Calculated properties

CuGeAsS (R3m, no. 160), p-type conduction
functional: HSE06+SOC
maximum S²σ/τ at room temperature: 8.1 ×10¹⁰ W/(m K² s)
maximum S²σ/τ at 600 K: 23 ×10¹⁰ W/(m K² s)
maximum S²σ/τ at 900 K: 39 ×10¹⁰ W/(m K² s)

Ba2SnO4 (001)/Bi2OS2 (001) junction, coincidence cell 2
functional: r2SCAN+rVV10 with HSE06 band edges
valence band offset of the film with respect to the substrate: 0.289 eV
conduction band offset of the film with respect to the substrate: 3.77 eV

Ca4In3Ge (Pmm2)
functional: r2SCAN
orbital-resolved DOS at EF for Ca 3d (eV⁻¹ per Ca atom): 0.34
orbital-resolved DOS at EF for In 5s (eV⁻¹ per In atom): 0.024
orbital-resolved DOS at EF for In 5p (eV⁻¹ per In atom): 0.65
orbital-resolved DOS at EF for Ge 4s (eV⁻¹ per Ge atom): 0.005
orbital-resolved DOS at EF for Ge 4p (eV⁻¹ per Ge atom): 0.29

Na2PuZr2Se6 (C2/m)
functional: r2SCAN+rVV10
main component Vzz of the EFG tensor at Na: -0.17 ×10²¹ V/m²
Na-site field-gradient asymmetry parameter: 0.55
Na NQCC (absolute value): 0.430 MHz
Na NQR frequency ν_NQR (highest line): 0.226 MHz
main component Vzz of the EFG tensor at Zr: -1.59 ×10²¹ V/m²
Zr-site field-gradient asymmetry parameter: 0.64

Co3ZnGa4 (Pmmm)
functional: r2SCAN
net magnetization: 0.00 μB per atom

Ta2AlC (0001) grown on cubic TaN (100)
functional: r2SCAN+rVV10
work of separation (WoS): 3.91 J m⁻²
shortest film–substrate distance: 2.19 Å
contact potential difference: 2.08 eV

K2AlF5·H2O (Cmcm, no. 63), Ba_K defect
functional: HSE06
trap level Et − Ev (+/-): 6.94 eV
trap depth Ec − Et (+/-): 1.42 eV

Cs2SnTe4(101) surface (Pnma, no. 62)
functional: r2SCAN+rVV10
surface ionization potential: 4.23 eV

CsRbNpS3 (C2/c, no. 15)
functional: r2SCAN+rVV10 shifted to the HSE06 gap
refractive index at 589 nm for light polarized almost perpendicular to the bc plane: 1.95
refractive index for 589 nm light polarised parallel to the b-axis: 2.17
refractive index at 7° from [001] at a wavelength of 589 nm: 2.53

TlErP2Se6 (P21, no. 4)
functional: r2SCAN+rVV10 and r2SCAN
remark: signs depend on the cell's orientation
piezoelectric stress coefficient e34: -0.08 C m⁻²
piezoelectric stress coefficient e36: -0.04 C m⁻²

EuAuIn4 (Cmcm, no. 63)
functional: r2SCAN
incompressibility: 56 GPa

SrZn2GaAl (Imm2, no. 44)
functional: r2SCAN
lightness (L*): 79
CIELAB red-green coordinate a*: -6
CIELAB b*: -2
chroma (C*ab): 6

RbBrCl2 (R-3m, no. 166), +1% equibiaxial strain in (0001)
functional: rSCAN
electron effective mass m*: 1.07 m0

RbMgAgTe2 (I-4m2, no. 119), uniaxially strained by +1% along [001], zero transverse strain
functional: SCAN
computed band gap Eg: 1.90 eV

HfCuIn (Immm, no. 71)
functional: BLYP
remark: doubtful: it includes the strain energy of another functional's geometry
E_f: 0.01 eV/atom

Mg17HgAl11 (Cm, no. 8)
functional: r2SCAN
incompressibility: 54 GPa

strontium nitride fluoride (Sr2NF) (R-3m, no. 166), for T = 300 K
functional: r2SCAN
frequency below which phonons contribute 50% of κL: 83 cm⁻¹
frequency below which phonons contribute 90% of κL: 315 cm⁻¹

NpTaO5 (C2/c, no. 15)
functional: HSE06
computed lowest direct bandgap: 3.39 eV

Ruddlesden-Popper barium orthoplumbate (I4/mmm, no. 139)
functional: PBEsol
lowest optical phonon frequency at Γ (imaginary shown as negative): 64.55 cm⁻¹
mean high-frequency relative permittivity: 5.141
static refractive index n(0) averaged over directions: 2.268

CdZnGe2P4 (I-4, no. 82), Al_Ge defect, 2d site at (0, 0.5, 0.75), at the chemical potential limit giving the lowest defect formation energy
functional: r2SCAN with HSE06 band edges
formation energy at the VBM for charge state 0: 0.92 eV
formation energy at the VBM for charge state -1: 0.95 eV

CaYAgSe3 (P21/m)
functional: r2SCAN+SOC
remark: The undoped crystal's own electrons and holes change the coefficient by 10 μV/K or more up to 10¹⁸ per cm³ at 900 K, and the second set's often at heavier doping and lower temperature too. Those values hang on the gap, and on giving electrons and holes the same relaxation time. r2SCAN usually makes a gap too narrow. HSE06 gives these bands a gap of 1.52 eV
thermoelectric power of the undoped crystal at 600 K: -301 μV K⁻¹
thermoelectric power of the undoped crystal at 900 K: -244 μV K⁻¹

MgV4S8 (F-43m, no. 216)
functional: r2SCAN
vibrational Helmholtz energy A_vib at 50 K: 47 meV per atom
vibrational Helmholtz energy A_vib at 100 K: 45 meV per atom
vibrational Helmholtz energy A_vib at 200 K: 34 meV per atom
vibrational Helmholtz energy A_vib at 298 K: 14 meV per atom
vibrational Helmholtz energy A_vib at 600 K: -89 meV per atom
vibrational Helmholtz energy A_vib at 1000 K: -284 meV per atom

NiSc2TiO6 (R3, no. 146)
functional: r2SCAN+U
K/μ: 2.22
compressional wave velocity: 8.21 km/s
shear-wave speed cs: 4.35 km/s
mean acoustic wave velocity: 4.86 km/s
characteristic Debye temperature Θ: 654 K
minimum lattice thermal conductivity: 1.9 W/m·K

HfIn2 (Cmmm, no. 65)
functional: r2SCAN
interband imaginary permittivity ε″ at 3 eV: 20
interband imaginary permittivity ε″ at 5 eV: 10

manganese mononitride (MnN) (P63/mmc, no. 194)
functional: r2SCAN
unscreened Drude plasma frequency ħω_p: 3.35 eV
energy of the lowest-lying plasmon: 10.82 eV
solar absorptivity of the opaque material: 49 %
visible light transmittance of a 10 nm film: 34 %
mean imaginary part of the interband dielectric function from 800 to 2500 nm: 27

Sc4IrBi2(100) surface (I4/mcm, no. 140), 11.0 Å slab
functional: SOGGA
remark: doubtful: it includes the strain energy of another functional's geometry
γ_surf: 1.26 J m⁻²

ZrTiGe (P-62m, no. 189), external pressure of 5 GPa
functional: vdW-DF2
computed band gap Eg: 0.00 eV

AgBS2 (R3c, no. 161)
functional: r2SCAN
remark: without LO-TO splitting
highest-frequency Γ mode without LO–TO splitting: 961 cm⁻¹

Ti8VBi2 (C2/m, no. 12)
functional: r2SCAN
maximum spin moment within an atomic sphere: 0.88 μB

C16H15NO3S (P-1)
functional: r2SCAN+rVV10
density-of-states mass of conduction electrons: 11 m0
CB effective density of states at room temperature: 9.7e+20 cm^-3
energy separation between the two lowest conduction bands: 0.02 eV
hole mass: 8.4 m0
hole density-of-states effective mass: 7.0 m0
effective density of states in the valence band at room temperature: 4.6e+20 cm^-3

lithium aluminum ditelluride (LiAlTe2) (I-42d, no. 122), n-type conduction
functional: HSE06+SOC
maximum S²σ/τ at room temperature: 10 ×10¹⁰ W/(m K² s)
maximum S²σ/τ at 600 K: 37 ×10¹⁰ W/(m K² s)
maximum S²σ/τ at 900 K: 66 ×10¹⁰ W/(m K² s)

Ge/Si(111) heterostructure with an interfacial Ge or Si atom replaced by In, 1.95 x 10^14 cm^-2
functional: r2SCAN
energy at the substitutional site in the second Ge atomic layer relative to the main interface site: 0.00 eV
ΔE vs. main interface site (Ge site, Ge interior): -0.05 eV